DFT results

With r2SCAN+rVV10, we obtain for ZnIn2SeS3 (space group P2/m) a cell volume V (Z = 2) of 332.5 Å³. Calculations on YBiO4 (space group P21/c) with r2SCAN yield a unit-cell volume (Z = 4) of 313.9 Å³. Calculations on orthorhombic AlAg2Zr2 (space group Cmmm) with r2SCAN yield a volume of the unit cell (Z = 2) of 195.6 Å³. Calculations on cubic EuCeF6 (space group Fm-3m) with r2SCAN yield a conventional cell volume of 751.7 Å³ and a number of atoms in the cell of 32. With PBEsol, we obtain for tetragonal CaSrO2 (space group I4_1/amd) a unit cell volume of 244.9 Å³ and a number of atoms in the cell of 16. Calculations on hexagonal Al3VC3 (space group P6_3/mmc) with r2SCAN yield a volume of the unit cell of 150.9 Å³ and a number of formula units Z of 2. With r2SCAN+rVV10, we obtain for monoclinic SnSc2Au2S4 (space group Cm) a volume of the conventional unit cell of 2962 Å³ and a number of formula units Z of 16. With HSE06, we obtain for Pb3Si3N8 (space group P-6) a unit cell volume of 192.3 Å³, a number of formula units Z of 1 and a volume per atom of 13.73 Å³. Calculations on orthorhombic Sn4ReTa3W4 (space group Amm2) with PET-OMat-S (machine-learned potential) yield a cell volume of 478.5 Å³ and a number of formula units Z of 2. With OFR2, we obtain for monoclinic nickel diphosphide a cell volume V of 174.0 Å³, a number of formula units Z of 4 and a volume per atom of 14.50 Å³. Calculations on tetragonal BePb2SSe2 (space group I4mm) with r2SCAN yield a cell volume V of 300.3 Å³, a number of formula units Z of 2 and a volume per atom of 25.02 Å³. With PET-OMat-S+D3(BJ) (machine-learned potential), we obtain for orthorhombic In4Te3 (tetraindium tritelluride) (space group Pnnm) a volume of the unit cell of 882.1 Å³ and a number of atoms in the cell of 28. With PBEsol, we obtain for orthorhombic NbTaV4Ti2Si8 (space group Amm2) a cell volume V of 450.6 Å³ and a number of formula units Z of 2. With PBE, we obtain for orthorhombic BiSrLi (space group Pnma) a unit cell volume of 352.3 Å³, a number of atoms in the cell of 12 and a volume per atom of 29.36 Å³. With PET-OMAD-S (machine-learned potential), we obtain for tetragonal Cu3VSe4 (copper vanadium selenide) (space group I-42m) a unit cell volume of 323.3 Å³ and a number of atoms in the cell of 16. Calculations on triclinic SnHgCu2Se2Te2 (space group P1) with r2SCAN yield a unit cell volume of 219.3 Å³, a number of formula units Z of 1 and a volume per atom of 27.41 Å³. With PET-MAD-S 1.6 (machine-learned potential), we obtain for monoclinic Sb4GaVS10 (space group Cm) a cell volume V (Z = 2) of 796.1 Å³ and a volume per atom of 24.88 Å³. With r2SCAN, we obtain for trigonal Sc4Sb2BiP (space group P-3m1) a unit cell volume (Z = 1) of 193.5 Å³. With EAM (force field), we obtain for cubic Ni4ZrMg (space group F-43m) a volume of the unit cell (Z = 4) of 333.6 Å³ and a volume per atom of 13.90 Å³. With HSE06, we obtain for orthorhombic RhRu5Ta2 (space group Amm2) a unit cell volume (16 atoms) of 229.3 Å³. Calculations on CaPb4Se2S3 (space group C2/m) with r2SCAN yield a cell volume V (Z = 2) of 544.0 Å³ and a volume per atom of 27.20 Å³. With PBEsol, we obtain for tetragonal Ga4Cu3NiCa2 (space group P-4m2) a conventional cell volume of 167.8 Å³ and a number of formula units Z of 1. Calculations on monoclinic SnHgCu2Se3Te (space group Cm) with r2SCAN yield a cell volume V of 416.4 Å³ and a number of formula units Z of 2. With r2SCAN, we obtain for tetragonal Ta2Hf3Ge3C (space group I-42m) a cell volume of 607.3 Å³ and a number of atoms in the cell of 36. With PBEsol+SOC, we obtain for luzonite-type AlGa3As4 a unit cell volume of 182.0 Å³ and a number of formula units Z of 1. With r2SCAN+rVV10, we obtain for ScSnS2Br (space group Pnma) a cell volume V (Z = 4) of 491.6 Å³. With r2SCAN, we obtain for orthorhombic PdBaAs2 (space group Cmcm) a unit cell volume (16 atoms) of 377.9 Å³. With SevenNet-0 (machine-learned potential), we obtain for orthorhombic TiHf3O8 (space group Immm) a conventional cell volume (24 atoms) of 293.2 Å³ and a volume per atom of 12.22 Å³. With r2SCAN, we obtain for monoclinic Nb4Sr2BaO8Te (space group P2_1/m) a unit cell volume (Z = 2) of 513.9 Å³. With HSE06, we obtain for Ba2MgN6Ge6O6 (space group R-3) a conventional cell volume (hexagonal axes, Z = 3) of 965.7 Å³. Calculations on hexagonal AcCl2F (space group P6_3/mmc) with r2SCAN yield a conventional cell volume of 211.2 Å³ and a number of formula units Z of 2. Calculations on Fe3Co2Mn (space group P-3m1) with PBEsol yield a volume of the conventional unit cell of 65.55 Å³, a number of formula units Z of 1 and a volume per atom of 10.93 Å³.